Computed values

## PbCdTe₂ (space group Cm)
DFT (LDA) results
remark: doubtful
cell volume V (8 atoms): 239.5 Å³

## Sc₂Rh₄ZnSn (space group R-3m)
HSEsol results
unit cell volume (hexagonal axes, Z = 3): 361.9 Å³

## NbC (space group P-62m)
DFT (PBEsol) results
volume of the unit cell: 71.55 Å³
number of atoms in the cell: 6

## Al2NP (space group Pmc21)
PET-MAD-S 1.6+D3(BJ) (machine-learned potential) results
volume of the unit cell (8 atoms): 117.0 Å³

## CsNaMgO2 (space group C2/c)
MACE-MPA-0 (machine-learned potential) results
unit-cell volume: 349.5 Å³
number of atoms in the cell: 20
volume per atom: 17.48 Å³

## Sr₂Pd₆B (space group Fm-3m)
DFT (r2SCAN) results
cell volume V: 614.2 Å³
number of formula units Z: 4
volume per atom: 17.06 Å³

## ordered SrGe₀.₅Si₀.₅ (space group P2₁/m)
DFT (r2SCAN) results
volume of the conventional unit cell (8 atoms): 225.7 Å³
volume per atom: 28.21 Å³

## ordered Cd₀.₅Zn₀.₅S (space group Pmn2₁)
DFT (PBEsol) results
cell volume V (8 atoms): 174.2 Å³

## Y₅SbAs₄ (space group Immm)
DFT (r2SCAN) results
volume of the unit cell: 514.7 Å³
number of formula units Z: 2

## A15 V₃Co
MACE-MPA-0 (machine-learned potential) results
cell volume V: 98.93 Å³
number of atoms in the cell: 8

## Pb₃STeSe (space group C2/m)
MACE-MPA-0 (machine-learned potential) results
unit cell volume (Z = 4): 743.9 Å³

## TiAl₃ (space group Cmmm)
DFT (PBEsol) results
volume of the unit cell (8 atoms): 127.2 Å³

## Mg₂CuAgSb₂ (space group I-4c2)
DFT (r2SCAN) results
volume of the conventional unit cell (48 atoms): 1006 Å³

## rock-salt PbTe (space group Fm-3m)
DFT (PBE) results
volume of the conventional unit cell (Z = 4): 281.6 Å³

## BaCu2SiS4 (space group I222)
DFT (r2SCAN) results
volume of the unit cell: 357.8 Å³
number of atoms in the cell: 16
volume per atom: 22.36 Å³

## AlSbO4 (space group P21/c)
DFT (PBE) results
unit cell volume: 128.2 Å³
number of formula units Z: 2
volume per atom: 10.68 Å³

## La₂O₂Te (space group I4/mmm)
DFT (PBE) results
unit cell volume (10 atoms): 226.1 Å³

## Sr₂TiGaN (space group P4/mmm)
optPBE-vdW results
unit-cell volume: 119.8 Å³
number of formula units Z: 1

## ZnHgSeTe (space group R3m)
DFT (PBEsol) results
volume of the unit cell (hexagonal axes): 338.8 Å³
number of formula units Z: 3
volume per atom: 28.23 Å³

## LaCu₂GaSe₄ (space group I-42m)
r2SCAN+rVV10 results
conventional cell volume (Z = 2): 351.4 Å³
volume per atom: 21.96 Å³

## CuAl₃ (space group Pm-3m)
MACE-MPA-0 (machine-learned potential) results
volume of the conventional unit cell: 59.95 Å³
number of formula units Z: 1

## BaAuZn₂ (space group R-3m)
DFT (PBEsol) results
unit-cell volume (hexagonal axes, 12 atoms): 289.9 Å³

## HfW₄Se₁₀ (space group P-3m1)
rVV10 results
cell volume V (Z = 1): 331.9 Å³
volume per atom: 22.13 Å³

## C15 NbCr2 (space group Fd-3m)
DFT (r2SCAN) results
conventional cell volume (Z = 8): 330.5 Å³

## Pb2SSe (space group I-42d)
DFT (LDA) results
volume of the conventional unit cell (16 atoms): 562.1 Å³

## YAl₂N₃ (space group Cmc2₁)
DFT (PBEsol) results
cell volume: 297.6 Å³
number of atoms in the cell: 24

## BaAu₂InS₄ (space group I222)
PET-OMat-S (machine-learned potential) results
volume of the unit cell: 410.1 Å³
number of formula units Z: 2
volume per atom: 25.63 Å³

## Si4GeSn3 (space group Pmm2)
rVV10 results
conventional cell volume: 214.0 Å³
number of atoms in the cell: 8
volume per atom: 26.76 Å³

## Zr₄RhSi (space group Cmmm)
DFT (r2SCAN) results
cell volume (Z = 8): 939.8 Å³

## fcc Cu
BLYP results
volume of the unit cell: 49.62 Å³
number of atoms in the cell: 4

## Mo (space group Im-3m)
DFT (PBEsol) results
volume of the conventional unit cell: 30.64 Å³
number of atoms in the cell: 2

## TiGaSb (space group P4/nmm)
PET-OMat-S (machine-learned potential) results
unit-cell volume: 116.7 Å³
number of atoms in the cell: 6
volume per atom: 19.44 Å³